DFT results

With r²SCAN, we obtain for Ni2V4O9 (nickel vanadium oxide) [#9] a total spin moment per formula unit of 2.00 μB.
With vdW-DF-cx, we obtain for La5Ge3 [P63/mcm] a total spin moment per formula unit of 0.00 μB.
Calculations on La2Zn2In [P4/mbm] with r²SCAN yield a total spin moment per formula unit of 0.36 μB.
Calculations on PuSbTe [#129] with HSE03 (remark: other calculations of this phase find no net moment) yield a total spin moment per formula unit of 4.76 μB.
With PBE+U, we obtain for Ag2MnOF4 [Cmcm] (remark: another spin order may be lower) a total spin moment per formula unit of 4.35 μB.
With vdW-DF2, we obtain for PdNi5 intermetallic [#164] (remark: another spin order may be lower) a total spin moment per formula unit of 3.45 μB.
With r²SCAN, we obtain for Ni2Pd6Cu3 intermetallic [#2] a total spin moment per formula unit of 3.01 μB.
With r2SCAN+rVV10, we obtain for Rb2PdF6 (rubidium palladium fluoride) [#225] a total spin moment per formula unit of 0.00 μB.
Calculations on C10H14N4NiO10 [P-1] with rVV10 (remark: another spin order may be lower) yield a total spin moment per formula unit of 2.00 μB.
Calculations on Ca4Ag2O7 (calcium silver oxide) [#14] with r2SCAN+U yield a total spin moment per formula unit of 0.00 μB.
Calculations on delta-NbNi3 with r²SCAN yield a total spin moment per formula unit of 0.00 μB.
Calculations on UVF6 (uranium vanadium fluoride) [#225] with r2SCANh yield a total spin moment per formula unit of 5.00 μB.
Calculations on Ca7Nb2O12 [P2/c] with r²SCAN yield a total spin moment per formula unit of 0.00 μB.
Calculations on LaPS4 [#142] with r²SCAN yield a total spin moment per formula unit of 0.00 μB.
With r2SCAN+U, we obtain for Y7InMo8F48 [R-3] (remark: the magnetic order is undecided) a total spin moment per formula unit of 0.00 μB.
Calculations on Bi5Ru2O12 (bismuth ruthenium oxide) [#12] with r²SCAN yield a total spin moment per formula unit of 0.00 μB.